DFT results

| Formula | Space group | Method | Remark | Net magnetic moment [μB/formula unit] |
|---|---|---|---|---|
| MgNb₂N₄ | No. 143 | DFT-r2SCAN | the magnetic order is undecided | 0.11 |
| Mn₂ZnAl | No. 123 | DFT-PBEsol | other calculations of this phase find no net moment | 5.05 |
| Sn₈Ge₇IrF₄₈ | No. 69 | r2SCAN0 | the magnetic order is undecided | 1.00 |
| Sr₃CaMg | No. 12 | DFT-r2SCAN | - | 0.00 |
| Sc₂Ge₂Te₅ | No. 1 | r2SCAN+rVV10 | - | 0.00 |
| Fe₃SSe₂ | No. 194 | WC | another spin order may be lower | 6.89 |
| TiNiAl₅ | No. 123 | DFT-r2SCAN | - | 0.00 |
| Li2MnUSe4 | P2/m | DFT-r2SCAN | - | 7.00 |
| HfOsGa2 | Cmcm | DFT-r2SCAN | - | 0.00 |
| Na₂TlInTe₄ | No. 82 | DFT-HSE06 | - | 0.00 |
| Li₂CuAlP₂ | No. 122 | DFT-r2SCAN | - | 0.00 |
| FeVP2O8F2 | P-1 | GAM | other calculations of this phase find no net moment | 5.00 |